{"compound": "Sc3PtAu2", "space_group": "No. 123", "method": "MACE-MPA-0 (machine-learned potential)", "remark": "without LO-TO splitting", "highest zone-center phonon frequency [cm⁻¹]": 203}
{"compound": "BaCo3V2O8(OH)2", "space_group": "No. 166", "method": "r²SCAN+U", "remark": "has imaginary modes; without LO-TO splitting", "highest zone-center phonon frequency [cm⁻¹]": 3129}
{"compound": "CsKWO2F4", "space_group": "No. 8", "system": "+3% biaxial strain in the (001) plane, other dimensions held", "method": "DFT (r2SCAN)", "remark": "without LO-TO splitting", "highest zone-center phonon frequency [cm⁻¹]": 885}
{"compound": "Cs2MgGeCl6", "space_group": "No. 225", "method": "vdW-DF3-opt2", "remark": "without LO-TO splitting", "highest zone-center phonon frequency [cm⁻¹]": 272}